DFT results

ordered Ga₀.₅Al₀.₅BN₂ (R3m) was studied in r²SCAN, where its lattice constant a equals 2.867 Å, its lattice constant c equals 28.30 Å, its density equals 4.310 g/cm³, its mean distance to the nearest neighbour equals 1.663 Å, its shortest distance from N to its first shell of neighbours equals 1.513 Å and its longest distance from N to its first shell of neighbours equals 1.933 Å.
Within r2SCAN+U, IrV3O9 (C2/c) is found to have a mean electron effective mass of 2.70 m_e.
Within r²SCAN, Y₂Rh₂In (Immm) is found to have an elastic constant (C44) of 23.0 GPa, an elastic constant (C55) of 30.2 GPa and an elastic constant (C66) of 31.7 GPa.
Ti₅Mn₇ (P3̄m1) was studied in r²SCAN, where its plasma frequency equals 2.78 eV, its rms Fermi velocity equals 2.60 ×10⁵ m/s, its resistivity times mean free path equals 18.3 ×10⁻¹⁶ Ω m², its lowest plasma frequency equals 2.21 eV, its highest plasma frequency equals 3.03 eV and its resistivity times mean free path along best axis equals 16.3 ×10⁻¹⁶ Ω m².
Valence-band holes in KAl(BH₄)₄ (Fddd) was studied in HSE06 + spin-orbit coupling, where its Seebeck coefficient at 600 K (doping 1e+18 per cm³) equals 786 μV/K, its Seebeck coefficient at 600 K (doping 1e+19 per cm³) equals 588 μV/K, its Seebeck coefficient at 600 K (doping 1e+20 per cm³) equals 390 μV/K and its Seebeck coefficient at 600 K (doping 1e+21 per cm³) equals 198 μV/K.
Mg₁₇Ti₇O₃₂ (C2) was studied in r²SCAN, where its density equals 3.47 g/cm³, its energy above competing phases equals 60 meV/atom and its cohesive energy equals 5.76 eV/atom.
Within GGA-PBEsol, Ni₃Cu₅ (P4mm) (uniaxially strained by +2% along [110], zero transverse strain) is found to have a density of states within about 0.2 eV of the Fermi level of 0.970 states/eV per atom, an energy relative to the unstrained cell of 3.547 meV/atom and a uniaxial stress, positive in tension of 5.537 GPa.
Within r2SCAN+U, SrMnTi(PO₄)₃ (Cc) is found to have an energy above hull of 21 meV/atom and a density of 3.36 g/cm³.